Computed values

| formula | space group | system | functional | remark | result |
|---|---|---|---|---|---|
| orthorhombic bismuth orthotantalate | - | Ti at the Ta position, growth conditions giving the lowest defect formation energy | r²SCAN with HSE06 band edges | further charges may be stable | formation energy with Fermi level at valence band top (charge -1) 2.50 eV |
| chalcopyrite copper indium selenide | I-42d | F at the Se position, growth conditions giving the lowest defect formation energy | r²SCAN with HSE06 band edges | further charges may be stable | formation energy with Fermi level at valence band top (charge +1) 0.64 eV; formation energy with Fermi level at valence band top (charge 0) 1.39 eV; formation energy with Fermi level at valence band top (charge -1) 2.51 eV |
| rhombohedral MgZnO2 | R-3m | N at the O position, growth conditions giving the lowest defect formation energy | r²SCAN with HSE06 band edges | - | formation energy with Fermi level at valence band top (charge 0) 2.97 eV; formation energy with Fermi level at valence band top (charge -1) 4.86 eV |
| monoclinic Cd2Sn2AsP3 | C2 | C at the P position, Wyckoff site 2b, x = 0, y = 0.75, z = 0.5, growth conditions minimizing the defect formation energy | r²SCAN+rVV10 with HSE06 band edges | - | formation energy with Fermi level at valence band top (charge 0) 3.11 eV; formation energy with Fermi level at valence band top (charge -1) 3.13 eV |
| tetragonal thorium nitride bromide (ThNBr) | P4/nmm | Y at the Th position, growth conditions giving the lowest defect formation energy | r²SCAN+rVV10 with HSE06 band edges | further charges may be stable | formation energy with Fermi level at valence band top (charge +3) -1.29 eV; formation energy with Fermi level at valence band top (charge +2) -0.21 eV; formation energy with Fermi level at valence band top (charge +1) 1.43 eV; formation energy with Fermi level at valence band top (charge -1) 2.23 eV |
| cubic zinc telluride | - | F at the Te position, growth conditions giving the lowest defect formation energy | r²SCAN+rVV10 with HSE06 band edges | - | formation energy with Fermi level at valence band top (charge +1) 0.80 eV; formation energy with Fermi level at valence band top (charge -1) 3.33 eV |
| rhombohedral cadmium carbodiimide (CdCN2) | R-3m | Li at the Cd position, equilibrated with the crystal's decomposition phases | r²SCAN with HSE06 band edges | - | formation energy with Fermi level at valence band top (charge 0) 2.03 eV; formation energy with Fermi level at valence band top (charge -1) 2.12 eV |
| cubic Ca6SnO8 | Fm-3m | O self-interstitial, growth conditions giving the lowest defect formation energy | r²SCAN with HSE06 band edges | - | formation energy with Fermi level at valence band top (charge +1) 1.02 eV; formation energy with Fermi level at valence band top (charge 0) 2.08 eV; formation energy with Fermi level at valence band top (charge -1) 5.33 eV; formation energy with Fermi level at valence band top (charge -2) 9.37 eV |